Simulation summary

Within r2SCAN, ZnSiSe (Pmn21) is found to have a net magnetic moment of 0.00 μB per formula unit.